Computed values

We ran r2SCAN meta-GGA on lutetium orthovanadate (LuVO₄) [No. 125] and found that its nearest neighbours (V–O) is 1.73 Å and its nearest neighbours (Lu–O) is 2.32 Å.
When zinc sulfide (ZnS) [No. 156] is calculated with r2SCAN meta-GGA (remark: signs depend on the cell's orientation), the second-harmonic coefficient (d33) is 11.4 pm/V, the second-harmonic coefficient (d31) is -4.99 pm/V and the second-harmonic coefficient (d22) is 0.00 pm/V.
When NaK2I3 [P-3m1] is calculated with vdW-DF2, the energy of formation is -1.7 eV/atom.
When Zr₃Ru₂Ga₄ [No. 12] is calculated with r2SCAN meta-GGA, the shear modulus is 53.0 GPa, the Young's modulus is 141 GPa, the Poisson ratio is 0.33, the density is 7.96 g/cm³, the hydrostatic bulk modulus is 130 GPa and the universal anisotropy index is 1.6.
We ran r²SCAN+rVV10 on the Rb₂S₃(110)/Si(111) interface and found that its shortest distance across is 2.24 Å.
We ran r2SCAN meta-GGA on Ta₃Rh₄Pd [No. 51] and found that its unscreened plasma energy of free electrons is 3.00 eV, its least unscreened plasma energy over polarisations is 2.59 eV, its lowest plasmon is 10.19 eV, its sunlight absorbed by an opaque piece is 38 %, its daylight through a 10 nm film is 15 % and its width of hyperbolic range is 0.00 eV.
When AgNiF₄ [No. 65] is calculated with r²SCAN+U, the nearest neighbours (Ni–F) is 1.92 Å and the nearest neighbours (Ag–F) is 2.11 Å.
When YAg₃F₆ [No. 167] is calculated with r²SCAN shifted to the HSE06 gap, the refractive index at 589 nm (across c) is 1.66 and the refractive index at 589 nm (along c) is 1.71.
When ZnFeSi₂O₆ [No. 15] (evaluated at temperature T = 600 K) is calculated with r²SCAN+U, the lattice thermal conductivity within one 100 nm grain (a) is 2.0 W/(m K), the lattice thermal conductivity within one 100 nm grain (b) is 1.9 W/(m K) and the lattice thermal conductivity within one 100 nm grain (c) is 3.8 W/(m K).
We ran r2SCAN meta-GGA on AgCuGa₂Se₄ [No. 82] and found that its electrons per atom (filled shells, Ga 4p) is 1.7, its electrons per atom (filled shells, Se 4p) is 4.6 and its band centre from the valence band top (filled shells, Se 4p) is -3.47 eV.
Experiment gives the interface of Si with CdS a valence band offset of 1.55 eV (Si's edge is the higher) and a conduction band offset of 0.24 eV (in size, amorphous Si on cleaved CdS, staggered gaps, photoemission). When F-43m CdS(100) on Fd-3m Si(100) is calculated with r²SCAN+rVV10 with HSE06 band edges, the valence offset (film less substrate) is -1.27 eV and the conduction offset (film less substrate) is -0.28 eV.
When a-Ge₂₇Sb₁₈Te₅₅ (at.%) is calculated with r²SCAN+rVV10 (remark: a learned potential made the glass; its conductivities tend to be high), the Cahill-Pohl minimum thermal conductivity at 300 K is 0.26 W/(m K), the Cahill-Pohl minimum thermal conductivity at high temperature is 0.27 W/(m K), the longitudinal speed of sound is 2.38 km/s and the transverse speed of sound is 1.29 km/s.
We ran r2SCAN meta-GGA on SrAg₂O₄ [No. 88] (evaluated at temperature T = 600 K) and found that its frequency below which heat is carried in 100 nm grains (50%) is 71 cm-1 and its frequency below which heat is carried in 100 nm grains (90%) is 150 cm-1.
We ran r²SCAN+rVV10 on CdZn2I6 [Pc] and found that its energy of formation is -0.7 eV/atom.
When PbAg2SnS4 [I222] is calculated with PET-OMAD-S (machine-learned potential) (remark: doubtful: it relaxed to a cell whose proportions differ from the given one's by over 8%; without LO-TO splitting), the top optical phonon is 335 cm-1.
We ran HSE06 hybrid DFT on BaLa2O4 [Fd-3m] and found that its computed least direct gap is 4.87 eV.
When SnSiS₄ [No. 82] is calculated with PET-OMAD-S (machine-learned potential), the volume is 25 Å³/atom.
We ran PBEsol+DMFT on PdO₂F₂ [No. 2] (+0.8% biaxial strain parallel to (100)) and found that its largest lasting moment of a d shell in the paramagnet is 0.033 μB and its largest instantaneous moment of a d shell is 1.158 μB.
When Cs₂NaTlSb₂ [No. 72] is calculated with r²SCAN+rVV10, the hole mass (along a) is 0.32 m_e, the hole mass (along c) is 0.81 m_e and the hole mass (along b) is 3.1 m_e.
When a S monovacancy (V_S) in PrHo₃S₆ [No. 11] (Wyckoff position 2e at (0.48, 0.25, 0.11)) is calculated with HSE06 hybrid DFT (remark: further charges may be stable; 4f levels left out), the transition level above valence band (+2/+1) is 1.63 eV, the transition level below conduction band (+2/+1) is 0.16 eV, the transition level above valence band (+1/0) is 1.75 eV and the transition level below conduction band (+1/0) is 0.04 eV.
We ran r²SCAN+rVV10 on RbLaSiTe4 [P21/m] and found that its energy above hull is 0.0 meV/atom, its cohesive energy is 3.90 eV/atom, its density is 4.95 g/cm³ and its formation energy with spin-orbit coupling is -1.056 eV/atom.
We ran r2SCAN meta-GGA on TaV₂W₂Si₁₀ [No. 139] and found that its interband ε2 (3 eV) is 17 and its interband ε2 (5 eV) is 24.
We ran r2SCAN meta-GGA on Cs4KAg3F12 [I4/mmm] and found that its energy above hull is 4 meV/atom, its cohesive energy is 3.36 eV/atom and its density is 5.03 g/cm³.
When Y₄TeSe₃At₄ [No. 8] is calculated with DD-r²SCANH+SOC, the computed band gap is 2.5 eV.